First-principles data

Within r²SCAN+U, AlMnO5Sr2 (Pnma) is found to have a unit-cell volume (Z = 4) of 471.2 Å³ and a volume per atom of 13.09 Å³.

ordered CdS0.25Te0.75 (Cm) was studied in r2SCAN, where its unit-cell volume (16 atoms) equals 520.5 Å³ and its volume per atom equals 32.53 Å³.

Mo2Si5V4 (Ibam) was studied in r2SCAN, where its unit-cell volume equals 576.0 Å³ and its number of atoms in the cell equals 44.

EuS6Ta2W (Amm2) was studied in r2SCAN, where its unit-cell volume (Z = 4) equals 839.2 Å³.

Within LDA, YZn2 (Fd-3m) is found to have a unit-cell volume (24 atoms) of 410.1 Å³.

Within r2SCAN, CsSrH3 (Pm-3m) is found to have a unit-cell volume (5 atoms) of 115.0 Å³.

Within HSE06, BCo2NiY (P4/mmm) (remark: doubtful: a missing or small moment may come from starting with too little spin, or none) is found to have a unit-cell volume (Z = 1) of 60.15 Å³.

B2CCo2Gd (I4/mmm) was studied in r2SCAN, where its unit-cell volume (12 atoms) equals 129.1 Å³ and its volume per atom equals 10.76 Å³.

GeH2La2 (P-3m1) was studied in HSE06, where its unit-cell volume (5 atoms) equals 111.3 Å³.

Within PET-OMat-S+D3(BJ) (machine-learned potential), Cs3RbBr8 (Cm) is found to have a unit-cell volume (24 atoms) of 1079 Å³.

B4C7Ni2Y7 (I4/mmm) was studied in r2SCAN, where its unit-cell volume equals 550.4 Å³ and its number of atoms in the cell equals 40.

BaSrSnS4 (P21/m) was studied in PET-MAD-S 1.6 (machine-learned potential), where its unit-cell volume (14 atoms) equals 401.0 Å³ and its volume per atom equals 28.64 Å³.